Simulation summary

| Formula | Symmetry | System | Method | Result |
|---|---|---|---|---|
| (001)-oriented Ba7Ca2Mn3Cr2O20 surface | #12 | terminated by O over half a plane of Ba and Cr, from the bulk band edges | HSE | surface electron affinity 2.77 eV |
| Sc2Zr2O7 | C2/m | (110) surface, 10.6 Å film | r²SCAN | surface electron affinity 2.66 eV |
| BaMoF6 | - | (11-20) film, roughly 11 angstroms thick, using the ordered phase's crystallographic axes, outermost fluorine atoms replaced by hydrogen | HISS | electron affinity 4.98 eV |
| Ba3CaSi2 | Ibam | (011) surface, ending in Si over Ba, from the bulk band edges | HSE | surface electron affinity 2.54 eV |